First-principles data

cubic intermetallic W6IrAl (No. 200) by r2SCAN+SOC => electronic density of states near the Fermi level (within about 0.2 eV) 0.702 states/eV per atom
Ti2GaSb3 (P-4m2) by OFR2 => electronic density of states near the Fermi level (within about 0.2 eV) 0.454 states/eV per atom
orthorhombic AgSbTe2 (silver antimony telluride) (No. 65), in the AuSbTe2 lattice by LDA => electronic density of states near the Fermi level (within about 0.2 eV) 0.419 states/eV per atom
tetragonal intermetallic TaWCo4Al2 (No. 123) by GGA-PBEsol => electronic density of states near the Fermi level (within about 0.2 eV) 0.781 states/eV per atom, maximum local spin moment 0.935 Bohr magnetons, orbital magnetic moment of the most magnetic element 0.061 Bohr magnetons
Zr2GaSb3 (P-4m2), +2.4% shear strain between [100] and [001] by rVV10 => electronic density of states near the Fermi level (within about 0.2 eV) 0.380 states/eV per atom
LaRu2Al2B (P4/mmm) by GGA-PBEsol => electronic density of states near the Fermi level (within about 0.2 eV) 0.352 states/eV per atom, Drude plasma energy ħω_p averaged over directions 3.000 eV, intraband plasma energy for polarisation parallel to the basal plane 2.672 eV, ωp ∥ c 3.567 eV, bulk resistivity × MFP, directional mean 24.30 10⁻¹⁶ Ω m², ρλ perpendicular to the c-axis 27.77 10⁻¹⁶ Ω m²
cubic intermetallic IrCu2Al (No. 216) by GGA-PBEsol => electronic density of states near the Fermi level (within about 0.2 eV) 0.355 states/eV per atom, mean Fermi velocity ⟨vF⟩ 7.176 10⁵ m/s, stiffness matrix element C11 189.9 GPa, stiffness matrix element C12 203.1 GPa, stiffness matrix element C44 116.0 GPa, Drude plasma energy ħω_p averaged over directions 6.513 eV
CoIn (Pm-3m) by optPBE-vdW => electronic density of states near the Fermi level (within about 0.2 eV) 0.706 states/eV per atom, mean Fermi velocity ⟨vF⟩ 3.973 10⁵ m/s, electron spin polarization in an energy window around EF 19.50 %, maximum local spin moment 0.511 Bohr magnetons
Ta4Nb5 (I4/mmm), (100) surface, 19.7 Å film by SOGGA => electronic density of states near the Fermi level (within about 0.2 eV) 1.083 states/eV per atom
trigonal TaWS2Se2 (No. 156) by HLE17 => electronic density of states near the Fermi level (within about 0.2 eV) 0.479 states/eV per atom
rhombohedral intermetallic PdAu2Zn2 (No. 166), under 4.5 GPa by GGA-PBEsol => electronic density of states near the Fermi level (within about 0.2 eV) 0.219 states/eV per atom
orthorhombic Mo3CAs (No. 63), (001) in-plane biaxial strain of +1% by r2SCAN+SOC => electronic density of states near the Fermi level (within about 0.2 eV) 0.739 states/eV per atom, strain energy 2.744 meV/atom, mean biaxial stress (tension positive) 3.134 GPa
tetragonal intermetallic Ti5Rh4Pt (No. 123) by OFR2 => electronic density of states near the Fermi level (within about 0.2 eV) 1.121 states/eV per atom
RbRuO3 (R-3m) by r²SCAN => electronic density of states near the Fermi level (within about 0.2 eV) 0.487 states/eV per atom
tetragonal gold copper gallium sulfide AuCu2GaS4 (No. 121), (001) in-plane biaxial strain of +2% by MS2 => electronic density of states near the Fermi level (within about 0.2 eV) 0.635 states/eV per atom
TiTa2Mo3 (P4/mmm), (110) surface, 6.7 Å film by r²SCAN => electronic density of states near the Fermi level (within about 0.2 eV) 0.989 states/eV per atom
(110) monoclinic intermetallic Pt4Ni5 surface (No. 12), 10.0 Å thick by GGA-PBEsol => electronic density of states near the Fermi level (within about 0.2 eV) 1.551 states/eV per atom, electron spin polarization in an energy window around EF -62.07 %, maximum local spin moment 0.863 Bohr magnetons
(110) orthorhombic intermetallic MgPdAu6 surface (No. 69), 7.0 Å thick by HSE => electronic density of states near the Fermi level (within about 0.2 eV) 0.301 states/eV per atom
Cu3Ge (Pm-3m), (311) surface, 4.4 Å film by HSE => electronic density of states near the Fermi level (within about 0.2 eV) 0.194 states/eV per atom
Ti2RhAl5 (C2/m) by GGA-PBEsol => electronic density of states near the Fermi level (within about 0.2 eV) 0.588 states/eV per atom, GH 59.58 GPa, Hill-averaged Young's modulus 154.6 GPa, Poisson's ratio νH in the Hill approximation 0.298, speed of sound (longitudinal, polycrystalline) 6.747 km/s, polycrystalline transverse sound velocity 3.621 km/s
orthorhombic intermetallic Ba3Pd2Ga2 (No. 71) by GGA-PBEsol => electronic density of states near the Fermi level (within about 0.2 eV) 0.600 states/eV per atom, GH 10.65 GPa, Hill-averaged Young's modulus 29.09 GPa, Poisson's ratio νH in the Hill approximation 0.365, speed of sound (longitudinal, polycrystalline) 2.824 km/s, polycrystalline transverse sound velocity 1.300 km/s
rhombohedral NbMoCN (No. 160), under 2.5 GPa by optB86b-vdW => electronic density of states near the Fermi level (within about 0.2 eV) 0.423 states/eV per atom, mean Fermi velocity ⟨vF⟩ 4.862 10⁵ m/s
rhombohedral calcium lanthanum selenide CaLaSe2 (No. 166) by r²SCAN => electronic density of states near the Fermi level (within about 0.2 eV) 0.426 states/eV per atom, mean Fermi velocity ⟨vF⟩ 5.352 10⁵ m/s, Drude plasma energy ħω_p averaged over directions 3.787 eV, intraband plasma energy for polarisation parallel to the basal plane 4.021 eV, ωp ∥ c 3.269 eV, bulk resistivity × MFP, directional mean 20.76 10⁻¹⁶ Ω m²
2H-tantalum diselenide, [1-100]–[0001] shear strain: +2.25% by HSE06+D3(BJ) => electronic density of states near the Fermi level (within about 0.2 eV) 0.646 states/eV per atom, strain energy 0.449 meV/atom, shear stress σs 0.301 GPa